Calculated properties

Compound  Symmetry  Theory  Result
Au8Al2Sn  C2/m  DFT (r2SCAN)  conventional cell volume 395.8 Å³; number of formula units Z 2
rubidium niobate  No. 160  r²SCAN+D3(BJ)-ATM  volume of the unit cell (hexagonal axes) 203.7 Å³; number of formula units Z 3
thallium vanadium sulfide  No. 217  SCAN0  volume of the unit cell 435.2 Å³; number of atoms in the cell 16
L12 TiRh3  -  DFT (LDA)  cell volume 53.83 Å³; number of formula units Z 1
chromous fluoride  No. 14  DFT (r2SCAN)  conventional cell volume 78.24 Å³; number of formula units Z 2
vanadium disilicide  No. 70  SevenNet-l3i5 (machine-learned potential)  unit-cell volume (Z = 8) 305.8 Å³
Ag2PbSiO4  No. 82  MACE-MPA-0 (machine-learned potential)  volume of the conventional unit cell (Z = 2) 240.1 Å³
Rb5CuP2  No. 194  r²SCAN+rVV10  unit cell volume (Z = 2) 551.0 Å³
CaPd2As2  I4/mmm  DFT (r2SCAN)  unit cell volume (10 atoms) 189.2 Å³
Sm2Nb2O7  R3m  DFT (r2SCAN)  unit-cell volume (hexagonal axes, 66 atoms) 844.8 Å³; volume per atom 12.80 Å³
Li2SnN2  P-3m1  MACE-MPA-0 (machine-learned potential)  conventional cell volume 51.76 Å³; number of atoms in the cell 5; volume per atom 10.35 Å³
AgCu5  No. 123  PET-OMAD-S (machine-learned potential)  cell volume V 73.59 Å³; number of atoms in the cell 6; volume per atom 12.27 Å³
Hg4SSeTe2  No. 160  DFT (r2SCAN)  volume of the conventional unit cell (hexagonal axes) 757.1 Å³; number of formula units Z 3; volume per atom 31.55 Å³
CoPtNi2Si4  No. 25  DFT (PBEsol)  volume of the conventional unit cell 96.26 Å³; number of atoms in the cell 8
Mg5NdCr4  No. 164  DFT (PBE)  cell volume 229.7 Å³; number of atoms in the cell 10
FeCo2Pd5  No. 6  EAM (force field)  cell volume (8 atoms) 108.7 Å³; volume per atom 13.59 Å³
Ba3CeTh2P6  No. 12  r²SCAN+rVV10  volume of the conventional unit cell (Z = 2) 705.6 Å³
BiZnHf2Ti3NbO16  No. 2  r²SCAN+rVV10  cell volume V (Z = 2) 541.4 Å³; volume per atom 11.28 Å³
Fe2Hf3Ta2O13  No. 12  DFT (PBE)  cell volume (40 atoms) 548.8 Å³
V2CIn  P63/mmc  DFT (r2SCAN)  unit cell volume 105.9 Å³; number of atoms in the cell 8
calcium monosilicide  No. 216  PBE+D3(BJ)  unit cell volume (Z = 4) 305.0 Å³
SbAs3Se6  No. 11  r²SCAN+rVV10  unit cell volume 513.2 Å³; number of atoms in the cell 20
HgIn4Sb4Se  No. 160  DFT (PBEsol)  unit cell volume (hexagonal axes, 30 atoms) 1008 Å³
silicon(IV) selenide  No. 227  PET-MAD-S 1.6 (machine-learned potential)  conventional cell volume 1158 Å³; number of formula units Z 8
In2Ga3P3As2  No. 160  DFT (PBEsol)  cell volume (hexagonal axes) 696.3 Å³; number of formula units Z 3
hexagonal trinickel nitride  -  HISS  cell volume V (8 atoms) 75.64 Å³
LiZnP  F-43m  PET-OMAD-S (machine-learned potential)  unit-cell volume (Z = 4) 182.4 Å³
cubic potassium metatantalate  -  SCAN  conventional cell volume (5 atoms) 63.22 Å³
IrGe  Pnma  DFT (PBEsol)  unit cell volume (8 atoms) 123.7 Å³
monoclinic gallium sesquiselenide  -  PET-OMAD-S+D3(BJ) (machine-learned potential)  unit-cell volume (20 atoms) 460.3 Å³
YGa2Ge2  No. 164  MACE-MPA-0 (machine-learned potential)  unit cell volume (5 atoms) 107.0 Å³
Au3Ag  No. 187  hybrid DFT (HSE06)  cell volume V (4 atoms) 70.60 Å³; volume per atom 17.65 Å³